First-principles data

## Sc8Ag2In (C2/m)
r2SCAN results
orbital-resolved DOS at EF for Sc 3d (eV⁻¹ per Sc atom): 0.82
orbital-resolved DOS at EF for Ag 4d (eV⁻¹ per Ag atom): 0.048
orbital-resolved DOS at EF for In 5s (eV⁻¹ per In atom): 0.012
orbital-resolved DOS at EF for In 5p (eV⁻¹ per In atom): 0.24

## Ni₂LaGe (P6₃/mmc)
r2SCAN results
orbital-resolved DOS at EF for La 5d (eV⁻¹ per La atom): 0.69
orbital-resolved DOS at EF for La 4f (eV⁻¹ per La atom): 0.059
orbital-resolved DOS at EF for Ni 3d (eV⁻¹ per Ni atom): 0.56
orbital-resolved DOS at EF for Ge 4s (eV⁻¹ per Ge atom): 0.020
orbital-resolved DOS at EF for Ge 4p (eV⁻¹ per Ge atom): 0.38

## hcp dysprosium
r2SCAN results
orbital-resolved DOS at EF for Dy 5d (eV⁻¹ per Dy atom): 0.78

## Ag₂YLa (P4/mmm)
r2SCAN results
orbital-resolved DOS at EF for La 5d (eV⁻¹ per La atom): 0.96
orbital-resolved DOS at EF for La 4f (eV⁻¹ per La atom): 0.11
orbital-resolved DOS at EF for Y 4d (eV⁻¹ per Y atom): 0.80
orbital-resolved DOS at EF for Ag 4d (eV⁻¹ per Ag atom): 0.061

## WNi12In3 (P4/mmm)
r2SCAN results
orbital-resolved DOS at EF for W 5d (eV⁻¹ per W atom): 0.24
orbital-resolved DOS at EF for Ni 3d (eV⁻¹ per Ni atom): 0.46
orbital-resolved DOS at EF for In 5s (eV⁻¹ per In atom): 0.054
orbital-resolved DOS at EF for In 5p (eV⁻¹ per In atom): 0.12

## Sc2NbC2 (C2/c)
r2SCAN results
orbital-resolved DOS at EF for Sc 3d (eV⁻¹ per Sc atom): 0.47
orbital-resolved DOS at EF for Nb 4d (eV⁻¹ per Nb atom): 0.46
orbital-resolved DOS at EF for C 2p (eV⁻¹ per C atom): 0.083

## Ga₃CoTi₄ (Pmm2)
r2SCAN results
orbital-resolved DOS at EF for Ti 3d (eV⁻¹ per Ti atom): 1.03
orbital-resolved DOS at EF for Co 3d (eV⁻¹ per Co atom): 0.38
orbital-resolved DOS at EF for Ga 4s (eV⁻¹ per Ga atom): 0.014
orbital-resolved DOS at EF for Ga 4p (eV⁻¹ per Ga atom): 0.16

## InAgLa (P-6m2)
r2SCAN results
orbital-resolved DOS at EF for La 5d (eV⁻¹ per La atom): 0.93
orbital-resolved DOS at EF for La 4f (eV⁻¹ per La atom): 0.084
orbital-resolved DOS at EF for Ag 4d (eV⁻¹ per Ag atom): 0.056
orbital-resolved DOS at EF for In 5s (eV⁻¹ per In atom): 0.019
orbital-resolved DOS at EF for In 5p (eV⁻¹ per In atom): 0.52